First-principles data

At the PBEsol on HSE06 bands level, positive charge carriers (holes) in zircon (ZrSiO$_4$) (remark: Along at least one direction, the mobility isn't converged) shows a drift mobility at 300 K of 10 cm2/V·s, a density-of-states-weighted mobility at 300 K of 70 cm2/V·s, a D(300 K) of 0.26 cm²/s, a transport relaxation time τ at 300 K of 13 fs, a conductivity effective mass at 300 K of 2.4 mₑ and a total density-of-states effective mass at 300 K of 3.6 mₑ. According to PBEsol on HSE06 bands, electron carriers in β-beryllia has a drift mobility along the a axis at 300 K of 410 cm2/V·s and a carrier drift mobility in the c direction at 300 K of 510 cm2/V·s.